Calculated properties

[HSE06] TlTcCl₄ [P1̄]: computed band gap = 2.26 eV
[r2SCAN] MnFe₂Ga₃ [Cmmm]: net magnetic moment = 0.00 μB/atom
[PBEsol] MgInGaTe₄ [I4̄]: hole mass (harmonic mean over directions) = 0.239 m_e
[PBE0] ordered Mg₀.₄Zn₀.₆S₀.₈Se₀.₂ [I4̄m2]: lowest optical phonon at the zone centre (negative if imaginary) = 59.78 cm⁻¹
[r2SCAN] La₄NiSn [P2₁/m]: plasma frequency = 1.75 eV, rms Fermi velocity = 2.34 ×10⁵ m/s, resistivity times mean free path = 40.8 ×10⁻¹⁶ Ω m², lowest plasma frequency = 1.33 eV, highest plasma frequency = 2.24 eV, resistivity times mean free path along best axis = 25.3 ×10⁻¹⁶ Ω m²
[TASK] Ag2GeSeS2 [Cc]: computed excess of the least direct gap over the band gap in TASK = 0.00 eV
[r2SCAN + spin-orbit coupling] C₆H₁₄N₄O₆ [P2₁/c]: valence spin splitting = 0.00 meV, valence spin splitting coefficient α = 0.00 eV Å, conduction spin splitting = 0.00 meV, conduction spin splitting coefficient α = 0.00 eV Å
[r2SCAN] Ti₅Fe₆Al [Immm]: unscreened plasma energy of free electrons = 3.28 eV, least unscreened plasma energy over polarisations = 2.93 eV, lowest plasmon = 16.04 eV, sunlight absorbed by an opaque piece = 45 %, daylight through a 10 nm film = 11 %, width of hyperbolic range = 0.00 eV
[HSEsol] thallous oxide [R3̄m]: computed band gap = 0.92 eV
[r2SCAN] LaCo₆Si₆ [P6/mmm]: states at the Fermi level = 0.34 per eV per atom
[r2SCAN+rVV10] SrGe2Br6 [P21/c]: volume = 33.3 Å³/atom
[r2SCAN] Nb9Pt4Ge [I4/mcm]: states at the Fermi level = 0.79 per eV per atom